Simulation summary

crystal  symmetry  theory  remark  result
ThNi2P2  Pnma  DFT (r2SCAN)  -  plasma energy 2.68 eV; rms electron group velocity at EF 3.00 ×10⁵ m/s; bulk resistivity × electron mean free path 21.9 ×10⁻¹⁶ Ω m²; smallest intraband plasma frequency 2.32 eV; max. plasma freq. 3.02 eV; resistivity scaling figure of merit ρλ for the best axis 18.0 ×10⁻¹⁶ Ω m²
pilsenite (Bi₄Te₃)  R3̄m, rhombohedral  DFT (PBEsol)  -  heat of formation -0.2 eV/atom
AuBa₅Rh₂  I4/mcm, tetragonal  DFT (r2SCAN)  -  5p-projected electron count per Ba site in the occupied bands 6.0; centre of gravity of the occupied Ba 5p states with respect to the Fermi energy -14.06 eV; 4d-projected electron count per Rh site in the occupied bands 9.0; centre of gravity of the occupied Rh 4d states with respect to the Fermi energy -1.68 eV; 5d-projected electron count per Au site in the occupied bands 9.9; centre of gravity of the occupied Au 5d states with respect to the Fermi energy -4.43 eV
Br₆CsSbZn  P312, trigonal  SCAN+rVV10  doubtful  harmonic average of the effective mass of holes over crystal directions 4.901 m_e